DFT results

Q: What does MACE-MPA-0 (machine-learned potential) give for Pb$_{3}$ZrHf$_{2}$O$_{9}$ (space group #38)?
A: The conventional cell volume (Z = 2) is 444.8 Å³.

Task: estimate the PW91 result for ordered CdTe$_{0.5}$Se$_{0.5}$ (space group #115).
Answer: unit cell volume (4 atoms) 130.0 Å³

Q: What does r²SCAN+rVV10 give for C$_{28}$H$_{22}$N$_{4}$ (space group #2)?
A: The volume of the conventional unit cell (Z = 1) is 479.0 Å³.

Task: estimate the DFT-r2SCAN result for Ba3Si4Se (space group I4/mcm).
Answer: unit-cell volume 983.0 Å³, number of atoms in the cell 32 and volume per atom 30.72 Å³